{"compound": "orthorhombic Al₂SnS₄(010) surface", "space_group": "#66", "system": "terminated by half a plane of Sn over S", "method": "r2SCAN", "calculated surface gap [eV]": 2.26}
{"compound": "epsilon-indium sulfide(101̄1) surface", "system": "terminated by S over In", "method": "r2SCAN", "calculated surface gap [eV]": 0.67}